DFT results

1. ordered Rb0.6Li0.4I (space group Immm, #71): LDA (remark: doubtful: it includes the strain energy of another functional's geometry) formation energy from the elements -1.63 eV/atom
2. MgPtTe2 (space group Immm, #71): r2SCAN+rVV10 formation energy from the elements -0.60 eV/atom